Simulation summary

Sn10PtPd4 (R-3m)
functional: r2SCAN
energy above the hull (EAH): 0.0 meV atom⁻¹
cohesive energy E_c: 4.00 eV per atom
Fermi-level density of states: 0.32 per eV per atom
unenhanced Sommerfeld coefficient γ: 11.4 mJ/(mol K²)
volumetric mass density: 8.83 g/cm3
formation energy per atom including spin-orbit coupling: -0.349 eV per atom

YbIr2 (Fd-3m)
functional: r2SCAN
energy above the hull (EAH): 0.0 meV atom⁻¹
cohesive energy E_c: 6.16 eV per atom
Fermi-level density of states: 1.95 per eV per atom
unenhanced Sommerfeld coefficient γ: 13.80 mJ/(mol K²)
volumetric mass density: 17.57 g/cm3
formation energy per atom including spin-orbit coupling: -0.779 eV per atom

CaLa2Se3 (P-3m1)
functional: r2SCAN+rVV10
energy above the hull (EAH): 22 meV atom⁻¹
cohesive energy E_c: 5.40 eV per atom
Fermi-level density of states: 0.39 per eV per atom
unenhanced Sommerfeld coefficient γ: 5.52 mJ/(mol K²)
volumetric mass density: 5.60 g/cm3

Ba5Sr5Mg2 (C2/m)
functional: r2SCAN
energy above the hull (EAH): 57 meV atom⁻¹
cohesive energy E_c: 1.86 eV per atom
Fermi-level density of states: 1.14 per eV per atom
unenhanced Sommerfeld coefficient γ: 32.4 mJ/(mol K²)
volumetric mass density: 3.02 g/cm3

InZn3Pt4Ba2 (P-4m2)
functional: r2SCAN
energy above the hull (EAH): 48 meV atom⁻¹
cohesive energy E_c: 4.07 eV per atom
Fermi-level density of states: 0.40 per eV per atom
unenhanced Sommerfeld coefficient γ: 9.3 mJ/(mol K²)
volumetric mass density: 10.57 g/cm3
formation energy per atom including spin-orbit coupling: -0.680 eV per atom

Ni4La11Ge6 (C2/m)
functional: r2SCAN
energy above the hull (EAH): 0.0 meV atom⁻¹
cohesive energy E_c: 4.80 eV per atom
Fermi-level density of states: 0.52 per eV per atom
unenhanced Sommerfeld coefficient γ: 25.6 mJ/(mol K²)
volumetric mass density: 6.58 g/cm3

ZrFe3Zn9 (C2/m)
functional: r2SCAN
energy above the hull (EAH): 76 meV atom⁻¹
cohesive energy E_c: 2.60 eV per atom
Fermi-level density of states: 0.39 per eV per atom
unenhanced Sommerfeld coefficient γ: 12.0 mJ/(mol K²)
volumetric mass density: 7.61 g/cm3

Al4IrRu2Ni (R-3m)
functional: r2SCAN
energy above the hull (EAH): 7 meV atom⁻¹
cohesive energy E_c: 5.71 eV per atom
Fermi-level density of states: 0.17 per eV per atom
unenhanced Sommerfeld coefficient γ: 3.20 mJ/(mol K²)
volumetric mass density: 9.04 g/cm3
formation energy per atom including spin-orbit coupling: -0.855 eV per atom

GaFe5Hf2B2 (Pbam)
functional: r2SCAN
energy above the hull (EAH): 157 meV atom⁻¹
cohesive energy E_c: 5.42 eV per atom
Fermi-level density of states: 0.55 per eV per atom
unenhanced Sommerfeld coefficient γ: 13.1 mJ/(mol K²)
volumetric mass density: 10.23 g/cm3
formation energy per atom including spin-orbit coupling: -0.297 eV per atom

Mg2Rh2B (Cmmm)
functional: r2SCAN
energy above the hull (EAH): 0.0 meV atom⁻¹
cohesive energy E_c: 4.65 eV per atom
Fermi-level density of states: 0.19 per eV per atom
unenhanced Sommerfeld coefficient γ: 2.25 mJ/(mol K²)
volumetric mass density: 6.18 g/cm3

UCr2Si2 (I4/mmm)
functional: r2SCAN
energy above the hull (EAH): 0.0 meV atom⁻¹
cohesive energy E_c: 4.74 eV per atom
Fermi-level density of states: 0.82 per eV per atom
unenhanced Sommerfeld coefficient γ: 9.65 mJ/(mol K²)
volumetric mass density: 7.78 g/cm3
formation energy per atom including spin-orbit coupling: -0.392 eV per atom

ScRu2Ga2 (P4/mbm)
functional: r2SCAN
energy above the hull (EAH): 18 meV atom⁻¹
cohesive energy E_c: 4.99 eV per atom
Fermi-level density of states: 0.33 per eV per atom
unenhanced Sommerfeld coefficient γ: 3.90 mJ/(mol K²)
volumetric mass density: 8.49 g/cm3